TaIrGe [F-43m], (331) surface / r²SCAN+rVV10 (remark: may be polar) / surface energy 2.80 J/m2